DFT results

crystal, space group, case, method, remark, result
zinc-blende indium phosphide, -, Se_P-Cd_In complex, DFT-HSE06, -, Eb (positive = bound) for Fermi energy at the valence band edge 0.50 eV; Eb (positive = bound) for Fermi energy at mid-gap 0.50 eV; Eb (positive = bound) for Fermi energy at the conduction band edge 0.50 eV; Eb (positive = bound) for neutral pair from neutral constituents 1.85 eV
wurtzite gallium nitride, "P63mc, no. 186", Zn_Ga-Li_Ga complex, DFT-HSE06, -, Eb (positive = bound) for Li_Ga^0 + Zn_Ga^- ⇌ (Li_Ga–Zn_Ga)^- 0.29 eV; Eb (positive = bound) for Li_Ga^- + Zn_Ga^- ⇌ (Li_Ga–Zn_Ga)^2- -0.15 eV; Eb (positive = bound) for Li_Ga^2- + Zn_Ga^- ⇌ (Li_Ga–Zn_Ga)^3- -0.98 eV
w-aluminum nitride, -, Mg_Al-Ge_Al complex, DFT-r2SCAN, -, Eb (positive = bound) for Ge_Al^+ + Mg_Al^0 ⇌ (Ge_Al–Mg_Al)^+ 0.14 eV; Eb (positive = bound) for Ge_Al^+ + Mg_Al^- ⇌ (Ge_Al–Mg_Al)^0 0.59 eV; Eb (positive = bound) for Ge_Al^- + Mg_Al^- ⇌ (Ge_Al–Mg_Al)^2- -0.29 eV
rutile tin dioxide, "P42/mnm, no. 136", H_i-V_O complex, DFT-r2SCAN, -, Eb (positive = bound) for V_O^2+ + H_i^+ ⇌ (V_O–H_i)^3+ -0.61 eV
4H-silicon carbide, -, C_i-S_C complex, DFT-r2SCAN, S_C–C_i(-1) has rearranged away from the named sites, Eb (positive = bound) for S_C^0 + C_i^- ⇌ (S_C–C_i)^- 2.23 eV
cubic calcium fluoride, "Fm-3m, no. 225", H_i-Na_Ca complex, DFT-HSE06, -, Eb (positive = bound) for Na_Ca^0 + H_i^+ ⇌ (Na_Ca–H_i)^+ 0.63 eV; Eb (positive = bound) for Na_Ca^- + H_i^+ ⇌ (Na_Ca–H_i)^0 1.07 eV; Eb (positive = bound) for Na_Ca^- + H_i^- ⇌ (Na_Ca–H_i)^2- -0.34 eV
monoclinic ZrO2, P21/c, Al on Zr's site next to N on O's site, DFT-HSE06, the host may rearrange around N_O(+3), Eb (positive = bound) for Al_Zr^- + N_O^3+ ⇌ (Al_Zr–N_O)^2+ 2.86 eV
hexagonal lanthanum oxide, "P-3m1, no. 164", Si_La-Ge_La complex, DFT-HSE06, -, Eb (positive = bound) for Ge_La^+ + Si_La^+ ⇌ (Ge_La–Si_La)^2+ -0.13 eV; Eb (positive = bound) for Ge_La^- + Si_La^+ ⇌ (Ge_La–Si_La)^0 0.64 eV; Eb (positive = bound) for Ge_La^3- + Si_La^+ ⇌ (Ge_La–Si_La)^2- 0.67 eV
α-beryllium oxide, -, Li_Be-F_O complex, DFT-HSE06, -, Eb (positive = bound) for F_O^+ + Li_Be^0 ⇌ (F_O–Li_Be)^+ 0.58 eV; Eb (positive = bound) for F_O^+ + Li_Be^- ⇌ (F_O–Li_Be)^0 1.24 eV; Eb (positive = bound) for F_O^- + Li_Be^- ⇌ (F_O–Li_Be)^2- -0.25 eV
B3 aluminum arsenide, -, V_Al-Be_Al complex, DFT-HSE06, the host may rearrange around Be_Al–v_Al(0); Be_Al–v_Al can rearrange into a lower defect; v_Al can rearrange into a lower defect, Eb (positive = bound) for neutral pair from neutral constituents 1.16 eV
molybdenite (molybdenum disulfide), "P63/mmc, no. 194", H_i-V_Mo complex, DFT-HSE06, -, Eb (positive = bound) for Fermi energy at the valence band edge 1.45 eV; Eb (positive = bound) for Fermi energy at mid-gap 2.00 eV; Eb (positive = bound) for neutral pair from neutral constituents 2.39 eV
baddeleyite-type hafnium oxide, -, La_Hf-C_O complex, DFT-HSE06, -, Eb (positive = bound) for Fermi energy at mid-gap 1.53 eV; Eb (positive = bound) for Fermi energy at the conduction band edge -0.91 eV; Eb (positive = bound) for neutral pair from neutral constituents 3.30 eV
zinc-blende ZnS, F-43m, Cl on S's site next to a vacancy of S, DFT-HSE06, the host may rearrange around Cl_S–v_S(-1), Eb (positive = bound) for Cl_S^+ + V_S^2- ⇌ (Cl_S–V_S)^- 1.15 eV
zinc-blende GaP, F-43m, Si on Ga's site next to a vacancy of Ga, DFT-r2SCAN, Si_Ga–v_Ga can rearrange into a lower defect; v_Ga can rearrange into a lower defect, Eb (positive = bound) for Si_Ga^+ + V_Ga^0 ⇌ (Si_Ga–V_Ga)^+ 0.15 eV; Eb (positive = bound) for Si_Ga^+ + V_Ga^- ⇌ (Si_Ga–V_Ga)^0 0.60 eV; Eb (positive = bound) for Si_Ga^+ + V_Ga^2- ⇌ (Si_Ga–V_Ga)^- 0.83 eV; Eb (positive = bound) for Si_Ga^+ + V_Ga^3- ⇌ (Si_Ga–V_Ga)^2- 1.07 eV
bixbyite indium oxide, -, V_In-Ga_In complex, DFT-r2SCAN, -, Eb (positive = bound) for Ga_In^0 + V_In^0 ⇌ (Ga_In–V_In)^0 0.43 eV; Eb (positive = bound) for Ga_In^0 + V_In^- ⇌ (Ga_In–V_In)^- 0.34 eV; Eb (positive = bound) for Ga_In^0 + V_In^3- ⇌ (Ga_In–V_In)^3- 0.03 eV
cubic yttrium oxide, "Ia-3, no. 206", O_i-Si_Y complex, DFT-HSE06, the host may rearrange around Si_Y–O_i(+3), Eb (positive = bound) for Fermi level at the host's own trapped hole's level 0.30 eV